Calculated properties

compound  space group  theory  result
K2Ca2C3O9  R3  DFT (r2SCAN)  elastic constant C11 69.4 GPa; elastic constant C12 38.8 GPa; elastic constant C13 38.6 GPa; elastic constant C33 79.9 GPa; elastic constant C44 27.2 GPa; elastic constant C14 -5.0 GPa
PtCuSbS2  Cmc21  DFT (r2SCAN)  elastic constant C44 34.4 GPa; elastic constant C55 41.8 GPa; elastic constant C66 47.3 GPa
CeN  Fm-3m  DFT (r2SCAN)  elastic constant C11 236 GPa; elastic constant C12 65.7 GPa; elastic constant C44 76.1 GPa
Sm2Te4O11  C2/c  DFT (r2SCAN)  elastic constant C46 -11.1 GPa